Hg2TeF5 (Cm), wavelength: 633, thickness: 10 | r2SCAN | a*: 0.00 | CIELAB b*: 13 | CIELAB chroma C*_ab: 13 | integrated solar absorptance A_sol of an optically flat surface: 68 % | light transmittance τ_v of a layer of thickness 10 nm under daylight illumination: 85 % | width of the energy window where the principal components of Re ε differ in sign: 1.18 eV